First-principles data

crystal, space group, theory, remark, result
TaW2B, Pmmn, r²SCAN, -, unit-cell volume 217.3 Å³; number of atoms in the cell 16
Cd2Zn3S4Se, "Imm2, orthorhombic", GGA-PBEsol, -, unit cell volume 437.7 Å³; number of formula units Z 2
Ir2ZnGa2, P4/mbm, r²SCAN, -, volume of the unit cell (10 atoms) 148.7 Å³; volume per atom 14.87 Å³
RbYFeBr6, C2, r²SCAN+U+rVV10, -, unit cell volume (18 atoms) 633.1 Å³
cubic perovskite TaAgO3, -, GGA-PBEsol, -, unit-cell volume 61.03 Å³; number of atoms in the cell 5
FeIr4, R-3m, SevenNet-l3i5 (machine-learned potential), -, "cell volume (hexagonal axes, Z = 3) 207.4 Å³"
Ba2Mn3As2O2, "I4/mmm, tetragonal", r²SCAN, -, unit cell volume (Z = 2) 354.2 Å³; volume per atom 19.68 Å³
NbCoAl, "Pnma, orthorhombic", r²SCAN, -, volume of the conventional unit cell (12 atoms) 176.5 Å³; volume per atom 14.71 Å³
RuAg, P4/mmm, r²SCAN, doubtful, cell volume V (2 atoms) 31.37 Å³
cubic Co3O4, -, r²SCAN+U, -, unit-cell volume (Z = 8) 528.6 Å³
Mo3MnIr4, "Cmmm, orthorhombic", GGA-PBEsol, -, conventional cell volume 225.9 Å³; number of formula units Z 2; volume per atom 14.12 Å³
Sr2ScAsO6, "I4/m, tetragonal", GGA-PBEsol, -, unit cell volume 236.4 Å³; number of formula units Z 2